[r²SCAN] Ra3ZnNb2O9 (P-3m1, No. 164): distance to the convex hull = 0.0 meV per atom, cohesive energy Ec = 5.87 eV atom⁻¹, ρ_calc = 8.30 g/cm3, heat of formation with spin-orbit effects included = -2.919 eV atom⁻¹